Calculated properties

Formula; Space group; Theory; Result
Ni3RhAl4; P4/mmm; r2SCAN; "electric field gradient (EFG) Vzz at rhodium nuclei 3.51 ×10²¹ V/m²; quadrupole asymmetry parameter for rhodium 0.00"
Sr3Ga3Ge2 (strontium gallium germanide); Cmcm; r2SCAN; "electric field gradient (EFG) Vzz at germanium nuclei -7.75 ×10²¹ V/m²; quadrupole asymmetry parameter for germanium 0.19; Ge quadrupolar coupling magnitude 36.7 MHz; highest-frequency Ge NQR line 6.10 MHz"
Sc4Ni2GaGe4 (scandium nickel gallium germanide); C2/m; r2SCAN; "electric field gradient (EFG) Vzz at nickel nuclei -1.05 ×10²¹ V/m²; quadrupole asymmetry parameter for nickel 0.59; Ni quadrupolar coupling magnitude 4.13 MHz; highest-frequency Ni NQR line 2.18 MHz; electric field gradient (EFG) Vzz at gallium nuclei -3.94 ×10²¹ V/m²; quadrupole asymmetry parameter for gallium 0.63"
SrPtGe2; Cmcm; r2SCAN; "electric field gradient (EFG) Vzz at strontium nuclei 2.29 ×10²¹ V/m²; quadrupole asymmetry parameter for strontium 0.20; Sr quadrupolar coupling magnitude 16.9 MHz; highest-frequency Sr NQR line 2.80 MHz"